Hf2PdCu (P4/mmm, No. 123); PET-OMAD-S (machine-learned potential); bulk elastic modulus 139 GPa
LiBa2AgAs2 (P-6m2, No. 187); PET-OMAD-S (machine-learned potential); bulk elastic modulus 43 GPa
AlSi6As (R3m, No. 160); r²SCAN+rVV10; bulk elastic modulus 88 GPa
Zr2Nb4C3 (P-3m1, No. 164); PET-OMAD-S (machine-learned potential); bulk elastic modulus 162 GPa
Rb2InBiI6 (R3, No. 146); DFT-HSE06; bulk elastic modulus 11 GPa
CdP2O6 (C2/c, No. 15); DFT-r2SCAN; bulk elastic modulus 50 GPa
La4Ru2Pd (Fdd2, No. 43); DFT-r2SCAN; bulk elastic modulus 49 GPa
CsNaMg2P2 (P4mm, No. 99); DFT-PBEsol; bulk elastic modulus 24 GPa